| compound | symmetry | system | measured | functional | result |
|---|---|---|---|---|---|
| alpha-quartz silicon dioxide | - | +3% biaxial strain in the (0001) plane | unstrained SiO2 (quartz, P3121): static permittivity 4.2 | PBEsol+D3(BJ)-ATM | low-frequency dielectric constant 4.7 |
| barium rhodium germanide BaRh4Ge4 | I422 | no spin | - | r2SCAN meta-GGA | crystallographic density Dx 8.15 g/cm^3; energy of cohesion 4.90 eV/atom; Fermi-level density of states 0.439 per eV per atom |
| α-molybdenum disilicide | - | neutral silicon vacancy, 27-atom cell, Mo-rich | - | DFT (PBEsol) | energy of formation 2.48 eV |
| thallium vanadium bromide TlVBr3 | P63/mmc | - | - | r2SCAN+U+rVV10 | current spin polarization along the optimal direction 0.0 %; max. AM spin splitting 0.00 eV; average altermagnetic (AM) splitting of opposite-spin bands 0.000 eV; energy gain of the most stable altermagnetic configuration over the lowest non-altermagnetic one -1.1 meV per magnetic atom |
| SrPdPH | P-6m2 | - | - | a learned potential, which relaxed it where DFT didn't | volume after relaxation with a machine-learning potential only 15.79 A^3/atom; formation energy of the structure optimised solely with a machine-learnt potential -0.690 eV/atom; energy above the convex hull after relaxation with a machine-learned potential alone 138 meV atom⁻¹ |
| intermetallic Ti2CuAl | P4/mmm | - | - | DFT (PBEsol) | volume per atom 14.6 A^3/atom |
| Tl4MgTe3 | I4/mcm | - | - | r2SCAN with spin-orbit coupling | E_inv (r2SCAN, negative for inverted bands) -0.38 eV |
| magnesium hydride | P4/nmm | - | - | r2SCAN meta-GGA | net magnetic moment μ 0.00 Bohr magnetons per atom |
| ScYAl2N4 | R3m | - | - | DFT (PBEsol) | elastic modulus C33 482.1 GPa; elastic modulus C44 140.5 GPa; Poisson's ratio νH in the Hill approximation 0.233; longitudinal acoustic velocity (polycrystalline average) 9.072 km/s; polycrystalline shear wave velocity 5.352 km/s; Debye temperature derived from elastic moduli 806.5 K |
| barium magnesium nitride BaMg2N2 | P-3m1 | - | - | an optimally tuned hybrid with spin-orbit coupling | computed E_gap 2.08 eV |
| silver gold chloride AgAuCl2 | Pccm | - | - | vdW-DF-cx | ΔE vs. competing phases 37 meV atom⁻¹ |
| intermetallic AgCuSn2 | P-3m1 | - | - | r2SCAN meta-GGA | wavenumber of the lowest-lying optical phonon at the Brillouin zone centre (negative if imaginary) 90.30 cm^-1 |